{"formula": "CeTl3Te3", "sg": "No. 11", "xc": "r2SCAN+rVV10", "magnetic moment [μ_B/atom]": 0.0}
{"formula": "Co4LaCaB4", "sg": "No. 123", "case": "isolated Mn impurity", "xc": "DFT (r2SCAN)", "remark": "it replaces Co", "solution energy at the solubility limit [eV]": 1.02, "solute relaxation volume [Å³ per solute atom]": 3.6, "μ_solute [μ_B]": 1.4}
{"formula": "ZnAu3Sr2Ge4", "sg": "No. 115", "xc": "DFT (r2SCAN)", "theoretical E_gap [eV]": 0.0}
{"formula": "Ag2SrSiSe2S2", "sg": "No. 5", "xc": "DFT (r2SCAN)", "theoretical minimum direct band gap [eV]": 1.29}
{"formula": "B43C28N29 glass (at.%, mass density 3.231 g cm⁻³)", "xc": "r2SCAN+rVV10", "remark": "a learned potential made the glass; the glass is under strong stress; this method failed its lab check; its conductivities tend to be low", "kAF (T = 300 K) [W/(m·K)]": 2.36, "coefficient of thermal diffusivity at room temperature [mm²/s]": 0.976}
{"formula": "Fe66B34 glass (at.%)", "xc": "DFT (r2SCAN)", "remark": "a learned potential made the glass", "harmonic specific heat at 100 K [J/g·K]": 0.221, "harmonic specific heat at 150 K [J/g·K]": 0.334, "harmonic specific heat at 200 K [J/g·K]": 0.411, "harmonic specific heat at 250 K [J/g·K]": 0.463, "harmonic specific heat at room temperature [J/g·K]": 0.499, "harmonic specific heat at 400 K [J/g·K]": 0.542}
{"formula": "Hf3ZrN3", "sg": "I-43m", "case": "(100) surface", "xc": "DFT (r2SCAN)", "F adsorption energy (r2SCAN) [eV]": -2.798}
{"formula": "Sr3Ge2O7", "sg": "No. 139", "xc": "GW (G0W0@r2SCAN)", "theoretical E_gap [eV]": 4.0}
{"formula": "BaGeS3", "sg": "P21/c", "case": "(001) surface", "xc": "r2SCAN+rVV10", "E_surf [J/m²]": 0.6}
{"formula": "Au3Sm10As8O10", "sg": "No. 87", "xc": "DFT (r2SCAN)", "shear modulus of elasticity [GPa]": 37.2, "elastic modulus (E) [GPa]": 98.5, "Poisson's ratio (μ)": 0.32, "calculated density [g/cm³]": 7.90, "hydrostatic bulk modulus [GPa]": 91.7, "universal anisotropy factor AU": 2.2}
{"formula": "PdRhCaGe2", "sg": "No. 119", "xc": "DFT (r2SCAN)", "hyperbolic bandwidth [eV]": 0.00, "absorptive part ε2 of the interband dielectric function averaged from 800 to 2500 nm": 32}
{"formula": "Ir2Y3", "sg": "No. 164", "xc": "DFT (r2SCAN)", "DOS at the Fermi level [per eV per atom]": 0.54}
{"formula": "AlAgZr2", "sg": "No. 139", "xc": "DFT (r2SCAN)", "unscreened plasma frequency [eV]": 4.66, "rms electron group velocity at EF [×10⁵ m/s]": 4.59, "ρ0λ product [×10⁻¹⁶ Ω m²]": 11.1, "ωp,min [eV]": 3.92, "maximum plasma frequency [eV]": 4.99, "best-axis ρλ [×10⁻¹⁶ Ω m²]": 9.51}
{"formula": "potarite (HgPd)", "xc": "hybrid DFT (HSE06)", "theoretical E_gap [eV]": 0.0}
{"formula": "MoY2O5", "sg": "No. 62", "xc": "r2SCAN+U", "magnetic moment [μ_B/atom]": 0.2}
{"formula": "Y3ScO6", "sg": "Cmc21", "xc": "DFT (r2SCAN)", "compression modulus [GPa]": 148}